Computed values

According to r²SCAN, BiCuO3 [No. 161] has a total magnetic moment per formula unit of 0.00 μB. At the rev-vdW-DF2 level, Sc4MoIr3 [I4/mmm] (remark: doubtful; another spin order may be lower) shows a total magnetic moment per formula unit of 0.63 μB. According to r²SCAN, Ga3Se2S [No. 156] has a total magnetic moment per formula unit of 0.00 μB. At the r²SCAN level, L12 NbZn3 shows a total magnetic moment per formula unit of 0.00 μB. According to r²SCAN, La2Zr3Sn4 [No. 14] has a total magnetic moment per formula unit of 1.65 μB. At the PBEsol+SOC level, RbVI3 [No. 194] (remark: not the ground state) shows a total magnetic moment per formula unit of 3.00 μB. According to r²SCAN, AgP4I [No. 2] has a total magnetic moment per formula unit of 0.00 μB. At the r²SCAN level, Sr2YPdO6 [Fm-3m] shows a total magnetic moment per formula unit of 1.0 μB.